DFT results

When Be2Si2P3Bi in No. 5 is calculated with N12, the cell volume V is 289.1 Å³ and the number of formula units Z is 2.
We ran r2SCAN on ScLa4 in No. 166 and found that its unit-cell volume (hexagonal axes, Z = 3) is 529.7 Å³.
When Sc2InAl2N5 in R-3m is calculated with PBEsol, the volume of the unit cell (hexagonal axes, 30 atoms) is 309.4 Å³.
When K6IBr3Cl2 in No. 12 is calculated with r²SCAN+rVV10, the volume of the conventional unit cell (24 atoms) is 833.5 Å³.
When PtNa2S2 in No. 36 is calculated with PBE, the unit cell volume is 413.2 Å³ and the number of formula units Z is 4.
We ran PET-OMat-S (machine-learned potential) on Ni2Cu3 in No. 164 and found that its volume of the conventional unit cell is 63.74 Å³, its number of atoms in the cell is 5 and its volume per atom is 12.75 Å³.
We ran PBE on Mg2KRbF6 in No. 123 and found that its volume of the unit cell (10 atoms) is 139.9 Å³.
We ran PBEsol on Os2ErSi2 in No. 139 and found that its cell volume V (10 atoms) is 163.6 Å³.
We ran PBEsol on In4AlAsSb4 in R-3m and found that its unit cell volume (hexagonal axes) is 769.3 Å³, its number of formula units Z is 3 and its volume per atom is 25.64 Å³.
When CdHgS2 in No. 160 is calculated with r²SCAN+rVV10, the volume of the unit cell (hexagonal axes) is 303.7 Å³ and the number of atoms in the cell is 12.
We ran PBE+D3(BJ) on VMoS4 in No. 187 and found that its unit cell volume is 101.0 Å³ and its number of formula units Z is 1.
We ran PBE on Ti3O2 in No. 65 and found that its unit cell volume (Z = 2) is 116.3 Å³.
When BaRh2Ge2 in P21/c is calculated with r2SCAN, the volume of the unit cell is 436.2 Å³, the number of atoms in the cell is 20 and the volume per atom is 21.81 Å³.
When Rh5RuNi2 in No. 139 is calculated with r2SCAN, the unit cell volume is 210.7 Å³, the number of formula units Z is 2 and the volume per atom is 13.17 Å³.
When Pd6Te3Se in R3 is calculated with r2SCAN, the unit cell volume (hexagonal axes, 30 atoms) is 625.6 Å³.
We ran r2SCAN on In2Mg in No. 189 and found that its unit cell volume is 146.2 Å³, its number of atoms in the cell is 6 and its volume per atom is 24.37 Å³.
When barium peroxide (BaO2) in No. 205 is calculated with PBEsol, the cell volume (12 atoms) is 222.0 Å³.
When PdRh2Nb in No. 166 is calculated with r2SCAN, the volume of the conventional unit cell (hexagonal axes, Z = 9) is 531.0 Å³.
When In2Ga2AlN5 in R3m is calculated with PET-OMat-S (machine-learned potential), the unit-cell volume (hexagonal axes, 30 atoms) is 396.3 Å³ and the volume per atom is 13.21 Å³.
When PbMoCSn in Pmm2 is calculated with PET-OMAD-S (machine-learned potential), the volume of the unit cell is 86.52 Å³ and the number of atoms in the cell is 4.
We ran r²SCAN+rVV10 on Hf3ZrPd2 in P4mm and found that its unit cell volume (6 atoms) is 115.4 Å³.
When ZrTi3N4 in I4/mmm is calculated with r2SCAN, the volume of the unit cell (16 atoms) is 163.5 Å³ and the volume per atom is 10.22 Å³.
When Cr4ScCuS8 in No. 216 is calculated with r2SCAN, the conventional cell volume is 1030 Å³, the number of formula units Z is 4 and the volume per atom is 18.40 Å³.
We ran PBEsol on RuCr2 in No. 164 (remark: doubtful) and found that its cell volume V is 73.13 Å³, its number of formula units Z is 2 and its volume per atom is 12.19 Å³.
When calcium bromide fluoride (CaBrF) in No. 216 is calculated with r2SCAN, the volume of the unit cell (Z = 4) is 268.2 Å³ and the volume per atom is 22.35 Å³.
We ran rigid-ion Morse (force field) on SnGeO4 in No. 113 and found that its conventional cell volume is 127.6 Å³, its number of formula units Z is 2 and its volume per atom is 10.63 Å³.
When InNiBa in No. 187 is calculated with LDA, the volume of the conventional unit cell (Z = 1) is 78.69 Å³.
When Co5PdS8 in F-43m is calculated with r2SCAN, the unit cell volume (Z = 4) is 853.4 Å³ and the volume per atom is 15.24 Å³.
We ran PBEsol on BaPbZr2O6 in I4mm and found that its cell volume is 291.4 Å³ and its number of formula units Z is 2.
When Ti3Pt in Pm-3n is calculated with r2SCAN, the unit cell volume (Z = 2) is 127.6 Å³.
We ran r2SCAN on SrFe2O4 in Cmc21 and found that its cell volume V (Z = 8) is 786.8 Å³.
We ran r2SCAN on ZnCu5Pd2 in No. 55 and found that its conventional cell volume (16 atoms) is 201.3 Å³.